formula, space group, functional, "conventional cell volume (hexagonal axes, 30 atoms) [Å³]"
lanthanum titanium nickel oxide La2TiNiO6, R-3, PET-OMat-S (machine-learned potential), 369.8